DFT results

TeSe3O in P1 / r2SCAN+rVV10, harmonic / r²SCAN maximum phonon frequency ω_max: 725 1/cm / phonon entropy at 298 K calculated with r2SCAN: 187.0 J/(mol K) / largest-magnitude imaginary frequency in the r2SCAN phonon spectrum (shown as negative, 0 if none): 0 1/cm / Te phonon band center from r2SCAN: 138 1/cm / Te-sublattice mean force constant at the r2SCAN level: 236 N/m
Hf₃Se₂ in I4/mmm / r2SCAN+rVV10, harmonic / r²SCAN maximum phonon frequency ω_max: 218 1/cm / phonon entropy at 298 K calculated with r2SCAN: 183.5 J/(mol K) / r2SCAN+vdW most imaginary phonon frequency (negative, or 0 if there are no imaginary modes): 0 1/cm